Calculations on MgNiGe₂ (Cmcm, orthorhombic) with r²SCAN yield an optical absorption per unit volume of a small spherical particle in water between 400 and 700 nm of 13 μm²/μm³ and an optical absorption per unit volume of a small spherical particle in water between 700 and 1350 nm of 4.4 μm²/μm³.
Calculations on Co₃Be₂Si (P3̄m1, trigonal) with r²SCAN yield an optical absorption per unit volume of a small spherical particle in water between 400 and 700 nm of 16 μm²/μm³ and an optical absorption per unit volume of a small spherical particle in water between 700 and 1350 nm of 7.0 μm²/μm³.
With r²SCAN, we obtain for Ca₆Ga₅Al (Cmmm, orthorhombic) an optical absorption per unit volume of a small spherical particle in water between 400 and 700 nm of 23 μm²/μm³ and an optical absorption per unit volume of a small spherical particle in water between 700 and 1350 nm of 6.0 μm²/μm³.
Calculations on MgRh₄Zn₃ (R3̄m, rhombohedral) with r²SCAN yield an optical absorption per unit volume of a small spherical particle in water between 400 and 700 nm of 22 μm²/μm³ and an optical absorption per unit volume of a small spherical particle in water between 700 and 1350 nm of 6.1 μm²/μm³.
With r²SCAN, we obtain for CaInGa₄ (P6/mmm, hexagonal) an optical absorption per unit volume of a small spherical particle in water between 400 and 700 nm of 6.8 μm²/μm³ and an optical absorption per unit volume of a small spherical particle in water between 700 and 1350 nm of 2.1 μm²/μm³.
With r²SCAN, we obtain for TaNb₂Rh (P4₂/mmc, tetragonal) an optical absorption per unit volume of a small spherical particle in water between 400 and 700 nm of 9.3 μm²/μm³ and an optical absorption per unit volume of a small spherical particle in water between 700 and 1350 nm of 2.7 μm²/μm³.
With r²SCAN, we obtain for MgFeRh₂C (P4/mmm, tetragonal) an optical absorption per unit volume of a small spherical particle in water between 400 and 700 nm of 14 μm²/μm³ and an optical absorption per unit volume of a small spherical particle in water between 700 and 1350 nm of 4.8 μm²/μm³.
With r²SCAN, we obtain for Sr₂IrCuN (P4/mmm, tetragonal) an optical absorption per unit volume of a small spherical particle in water between 400 and 700 nm of 22 μm²/μm³ and an optical absorption per unit volume of a small spherical particle in water between 700 and 1350 nm of 6.1 μm²/μm³.
With r²SCAN, we obtain for La₂Pd₆Si (P3̄m1, trigonal) an optical absorption per unit volume of a small spherical particle in water between 400 and 700 nm of 15 μm²/μm³ and an optical absorption per unit volume of a small spherical particle in water between 700 and 1350 nm of 5.7 μm²/μm³.
Calculations on CaPd₆Pt₆ (Immm, orthorhombic) with r²SCAN yield an optical absorption per unit volume of a small spherical particle in water between 400 and 700 nm of 16 μm²/μm³ and an optical absorption per unit volume of a small spherical particle in water between 700 and 1350 nm of 3.0 μm²/μm³.
Calculations on YZrIn6 (P4/mmm) with r²SCAN yield an optical absorption per unit volume of a small spherical particle in water between 400 and 700 nm of 13 μm²/μm³ and an optical absorption per unit volume of a small spherical particle in water between 700 and 1350 nm of 4.7 μm²/μm³.
With r²SCAN, we obtain for Ti4Mn3Rh (Pmmm) an optical absorption per unit volume of a small spherical particle in water between 400 and 700 nm of 11 μm²/μm³ and an optical absorption per unit volume of a small spherical particle in water between 700 and 1350 nm of 4.4 μm²/μm³.
Calculations on ScMgPdAg (F4̄3m, cubic) with r²SCAN yield an optical absorption per unit volume of a small spherical particle in water between 400 and 700 nm of 31 μm²/μm³ and an optical absorption per unit volume of a small spherical particle in water between 700 and 1350 nm of 4.6 μm²/μm³.
Calculations on Mg₂Zn₇ (R3̄m, rhombohedral) with r²SCAN yield an optical absorption per unit volume of a small spherical particle in water between 400 and 700 nm of 7.4 μm²/μm³ and an optical absorption per unit volume of a small spherical particle in water between 700 and 1350 nm of 2.4 μm²/μm³.
Calculations on Mg₂HfTi (R3m, rhombohedral) with r²SCAN yield an optical absorption per unit volume of a small spherical particle in water between 400 and 700 nm of 13 μm²/μm³ and an optical absorption per unit volume of a small spherical particle in water between 700 and 1350 nm of 2.9 μm²/μm³.
With r²SCAN, we obtain for Ba3Ag3In8 (Immm) an optical absorption per unit volume of a small spherical particle in water between 400 and 700 nm of 14 μm²/μm³ and an optical absorption per unit volume of a small spherical particle in water between 700 and 1350 nm of 4.3 μm²/μm³.